DFT results

24R-SiC in R3m, Si vacancy, site 3a at 0 0 0.71 | DFT-HSE06 | (+/2+) double donor level above the valence band 1.39 eV | (+/2+) double donor level below the conduction band 1.22 eV | (2-/-) double acceptor level above the valence band 2.51 eV | (2-/-) double acceptor level below the conduction band 0.10 eV
Ni2SiAs in Pbca | DFT-r2SCAN | volume per atom 13 Å³/atom
RhPt4Cu4 in I4/mmm | DFT-r2SCAN | D(EF) 0.83 per eV per atom
SrVF6 in Fm-3m, on the lattice of SrMoF6 | DFT-PBEsol | calculated VBM–CBM gap 0.0 eV
BaCaZnAu2 in I-4m2 | LDA+SOC | density of electronic states g(E) within roughly 0.2 eV on either side of the Fermi level 0.595 states/eV per atom
Pd4AgAu3 in P2/m | DFT-r2SCAN | colour parameter L* 82 | a* 0.00 | color parameter b* 5 | CIELAB chroma C* 5
SnBSe3 in P1, 600 K | r2SCAN+rVV10 | intragranular κ_lat along the a axis (grain size 100 nm) 0.75 W m-1 K-1 | intragranular κ_lat along the b axis (grain size 100 nm) 0.44 W m-1 K-1 | lattice thermal conductivity along the c axis within a single 100 nm grain 0.47 W m-1 K-1
TeSeO4 in Cc, Ti at the Se position, 1 in every 4 substituted | DFT-HSE06 | calculated largest energy gap near the Fermi level 4.146 eV | calculated occupied-unoccupied gap 4.146 eV
TlMoF4 in P21/c | DFT-r2SCAN | maximum on-site magnetic moment 1.18 μB | spontaneous magnetization 0.00 T | FM stabilisation energy against the most favourable competing order -147 meV per magnetic atom
FeB2 in Pmmn | DFT-r2SCAN | average interband dielectric loss factor ε″ over the 800–2500 nm band 27
C10H14MnN8O2 in P-1 | r2SCAN+rVV10 | formation energy per atom -0.2 eV atom⁻¹
Zn2SnSe4 in I-4, Al at the Sn position | r2SCAN+rVV10 with HSE06 band edges (remark: further charges may be stable) | no-phonon line energy for electron trapping by the defect in charge state 0 1.45 eV
BiScWO6 in P-31c | DFT-r2SCAN | O quadrupolar coupling magnitude 2.24 MHz | highest pure quadrupole resonance frequency of oxygen 0.667 MHz
ReBr3 in R-3m | r2SCAN+rVV10 | distance to the convex hull 0.0 meV atom⁻¹ | E_coh 3.55 eV atom⁻¹ | D_calc 5.93 g/cc | ΔEf with SOC -0.421 eV atom⁻¹; vs expt.: ReBr3 (monoclinic): density = 6.1 g/cm³ (298 K); ReBr3 (phase not stated): cohesive energy = 3.33 eV per atom (heats of formation), formation enthalpy = -167 kJ/mol, or -0.4327 eV/atom (298 K)
Er3Ni7B2 in P63/mmc | DFT-r2SCAN | plasma frequency 2.68 eV | vF,rms 2.68 ×10⁵ m/s | ρ0λ product 20.0 ×10⁻¹⁶ Ω m² | lowest plasma frequency ωp 2.35 eV | ωp,max 3.24 eV | ρλ along the most favorable axis 15.6 ×10⁻¹⁶ Ω m²
Sr2CuCrO3S in P4/nmm | DFT-HSE06 | calculated minimum direct band gap 2.91 eV